Computed values

MgSi (P21/m); r²SCAN; net moment per formula unit: 0.00 μB
triclinic CaGd4O4(BO3)2 (P-1); r²SCAN; net moment per formula unit: 0.00 μB
tetragonal SrLa2Ga2O7 (I4/mmm); r²SCAN; net moment per formula unit: 0.00 μB
cubic V2FeSi (Fm-3m); PBEsol (remark: not the ground state); net moment per formula unit: 1.55 μB
rhombohedral Fe3Ga2 (R-3m); r²SCAN; net moment per formula unit: 6.53 μB
orthorhombic Y2AuSe (Cmcm); r²SCAN; net moment per formula unit: 0.00 μB
tetragonal Mn2C (I4/mcm); HSE06 (remark: doubtful: it relaxed to a cell whose proportions differ from the given one's by over 8%; another spin order may be lower); net moment per formula unit: 6.81 μB
tetragonal NbVO5 (P4/nmm); r²SCAN; net moment per formula unit: 0.00 μB
tetragonal LiGa4 (I4/m); PBE; net moment per formula unit: 0.00 μB
orthorhombic K5BaPd9Se12 (Fmm2); r²SCAN; net moment per formula unit: 0.00 μB
D019 WCo3 (P63/mmc); BEEF-vdW (remark: other calculations of this phase find no net moment); net moment per formula unit: 0.94 μB
trigonal Be2NbN3 (P-3m1); r²SCAN; net moment per formula unit: 0.00 μB
cubic MnAl4 (Im-3m); TPSS; net moment per formula unit: 0.00 μB
ZrTi2O5 (C2/m); r2SCAN+U; net moment per formula unit: 0.00 μB
cubic antiperovskite Sr3SiO; r2SCAN+rVV10; net moment per formula unit: 0.00 μB
hexagonal TmCuPb (P6_3mc); PBEsol (remark: 4f moments left out); net moment per formula unit: 0.00 μB